First-principles data

1. Cs2Sr(O2)2 (I-42d, no. 122): r2SCAN total magnetic moment per formula unit 0.00 μ_B
2. CdGaON (Pna21, no. 33): r2SCAN+rVV10 total magnetic moment per formula unit 0.00 μ_B
3. defect chalcopyrite ZnGa2S4 (I-4): vdW-DF3-opt2 total magnetic moment per formula unit 0.00 μ_B
4. Tl2CeCu2S4 (C2/m, no. 12): HSE06 total magnetic moment per formula unit 0.00 μ_B